intermetallic Y₅Ni₄ (Immm, no. 71) by r²SCAN → conventional cell volume (Z = 2) 389.0 Å³, volume per atom 21.61 Å³
SiS₂ (silicon(IV) sulfide) (P4₂/nmc, no. 137) by r2SCAN+D3(BJ) → conventional cell volume 124.7 Å³, number of formula units Z 2, volume per atom 20.78 Å³
SrO₂ (strontium dioxide) (Cmcm, no. 63) by HSE06 → conventional cell volume 208.3 Å³, number of atoms in the cell 12
yttrium iridium selenide (Y₆IrSe₁₂) (R3̄, no. 148) by r²SCAN → conventional cell volume (hexagonal axes, 57 atoms) 1494 Å³
rock-salt ScN (Fm-3m) by SevenNet-0 (machine-learned potential) → conventional cell volume 91.88 Å³, number of atoms in the cell 8
Mg6CuIn2 (P-62m) by r²SCAN → conventional cell volume (Z = 1) 188.5 Å³
copper lead oxide (Cu₂PbO₂) (C2/c, no. 15) by MACE-MPA-0 (machine-learned potential) → conventional cell volume (20 atoms) 313.0 Å³
intermetallic ErAu (Pm3̄m, no. 221) by r2SCANh → conventional cell volume 44.14 Å³, number of formula units Z 1, volume per atom 22.07 Å³